First-principles data

We ran HSE on MgCd2MnTe4 (space group Pmm2) and found that its computed minimum direct band gap is 2.36 eV and its computed E_g (with SOC) is 2.16 eV. When Ti3MnCo2 (space group P4/mmm) is calculated with r²SCAN, the ε″ (interband, 3 eV) is 29 and the ε″ (interband, 5 eV) is 9.9.